Simulation summary

LDA gives intermetallic Pd₂Zn (space group I4/mmm, No. 139) a total spin moment of 0.00 μB per formula unit.
r2SCAN predicts that the manganese iron antimonide Mn₇Fe₂Sb₈ (space group P3m1, No. 156) has a total spin moment of 31.41 μB per formula unit.
r2SCAN predicts that InRhO3 (space group P21/c) has a total spin moment of 0.00 μB per formula unit.
r2SCAN+rVV10 gives magnesium germanium arsenide (MgGeAs₂) (space group P4₁2₁2, No. 92) a total spin moment of 0.00 μB per formula unit.
vdW-DF-C09 gives intermetallic MnAu₄ (space group C2/m, No. 12) (remark: not the ground state) a total spin moment of 0.00 μB per formula unit.
SCAN gives Co2Ni3Cu3 (space group P4mm) (remark: another spin order may be lower) a total spin moment of 5.6 μB per formula unit.
r2SCAN predicts that Li6BeO4 (space group P42/nmc) has a total spin moment of 0.00 μB per formula unit.
PBEsol gives MnNi3Co2 (space group Amm2) (remark: another spin order may be lower) a total spin moment of 6.93 μB per formula unit.